DFT results

orthorhombic radium thorium sulfide (Ra3ThS7) in Imm2
functional: r2SCAN+rVV10
number of electrons in occupied 6d states per Th atom: 2.3
number of electrons in occupied 5f states per Th atom: 0.7
barycentre of the filled part of the Th 5f band referenced to the valence band edge Ev: -1.09 eV
number of electrons in occupied 3p states per S atom: 4.8
barycentre of the filled part of the S 3p band referenced to the valence band edge Ev: -1.84 eV

GaAs/In0.3125Al0.6875As0.9375P0.0625 heterostructure, coherently strained to (001)-oriented GaAs
functional: HSE06 + spin-orbit coupling
conduction band discontinuity ΔEc (positive if higher in In0.3125Al0.6875As0.9375P0.0625): 0.199 eV
valence band discontinuity ΔEv (positive if higher in GaAs): 0.269 eV
computed band gap of GaAs: 1.30 eV
computed band gap of In0.3125Al0.6875As0.9375P0.0625: 1.77 eV